DFT results

1. Al3 Au4 Ca2 Ga1 (P-4m2): r²SCAN G 27.1 GPa, modulus of elasticity 73.7 GPa, Poisson's ratio ν 0.36, calculated density 8.40 g cm⁻³, incompressibility K 87.4 GPa, elastic anisotropy index Aᵁ 0.27
2. KSb3S5 (P21/c): r2SCAN+rVV10 G 11 GPa, modulus of elasticity 28 GPa
3. Mn1 Mo1 Pt2 (P4/mmm): r²SCAN G 128 GPa, modulus of elasticity 321 GPa, Poisson's ratio ν 0.26, calculated density 15 g cm⁻³, incompressibility K 221 GPa, elastic anisotropy index Aᵁ 0.39
4. MoPd4Pt (P2/m): r²SCAN G 78.3 GPa, modulus of elasticity 210 GPa, Poisson's ratio ν 0.34, calculated density 13.2 g cm⁻³, incompressibility K 217 GPa, elastic anisotropy index Aᵁ 1.1
5. CoMo2S4 (C2/c): r²SCAN G 63.2 GPa, modulus of elasticity 157 GPa, Poisson's ratio ν 0.25, calculated density 5.59 g cm⁻³, incompressibility K 100 GPa, elastic anisotropy index Aᵁ 0.64
6. Ca5 Sr1 Zn6 (Cmmm): r²SCAN G 23.3 GPa, modulus of elasticity 57.1 GPa, Poisson's ratio ν 0.23, calculated density 3.73 g cm⁻³, incompressibility K 34.9 GPa, elastic anisotropy index Aᵁ 0.55
7. As1 F7 Zn1 (Imma): r²SCAN G 13.9 GPa, modulus of elasticity 33.3 GPa, Poisson's ratio ν 0.20, calculated density 3.58 g cm⁻³, incompressibility K 9.0 GPa, elastic anisotropy index Aᵁ 6.5
8. P1 Sc3 Te1 (P21/m): r²SCAN G 45.0 GPa, modulus of elasticity 114 GPa, Poisson's ratio ν 0.26, calculated density 4.47 g cm⁻³, incompressibility K 79.5 GPa, elastic anisotropy index Aᵁ 0.29
9. V1 Zn1 (Cmme): r²SCAN G 67.2 GPa, modulus of elasticity 175 GPa, Poisson's ratio ν 0.30, calculated density 7.16 g cm⁻³, incompressibility K 145 GPa, elastic anisotropy index Aᵁ 1.3
10. Sc5Mg4Ni (P4/mmm): r²SCAN G 29.6 GPa, modulus of elasticity 75.6 GPa, Poisson's ratio ν 0.28, calculated density 2.90 g cm⁻³, incompressibility K 56.8 GPa, elastic anisotropy index Aᵁ 2.5
11. NaTl2LaS3 (P21/m): r2SCAN+rVV10 G 13.8 GPa, modulus of elasticity 35.1 GPa
12. Co15AuGa16 (Fm-3m): r²SCAN G 77 GPa, modulus of elasticity 203 GPa
13. P1 Ru1 Ti1 (Pnma): r²SCAN G 110 GPa, modulus of elasticity 285 GPa, Poisson's ratio ν 0.30, calculated density 7.28 g cm⁻³, incompressibility K 231 GPa, elastic anisotropy index Aᵁ 0.11
14. Ag1 Nb1 Zr1 (P4/nmm): r²SCAN G 44.6 GPa, modulus of elasticity 120 GPa, Poisson's ratio ν 0.35, calculated density 8.41 g cm⁻³, incompressibility K 130 GPa, elastic anisotropy index Aᵁ 0.07
15. Ag3 Ba1 La2 (P4/mmm): r²SCAN G 15.4 GPa, modulus of elasticity 41.1 GPa, Poisson's ratio ν 0.34, calculated density 6.88 g cm⁻³, incompressibility K 42.2 GPa, elastic anisotropy index Aᵁ 0.24
16. BiMg2VO6 (Pnma): r²SCAN G 43.0 GPa, modulus of elasticity 111 GPa, Poisson's ratio ν 0.29, calculated density 5.09 g cm⁻³, incompressibility K 83.0 GPa, elastic anisotropy index Aᵁ 0.90 [measured: BiMg2VO6 (Cmcm): density = 5.093 g/cm³ (single crystal, calculated from X-ray cell, single-crystal X-ray diffraction)]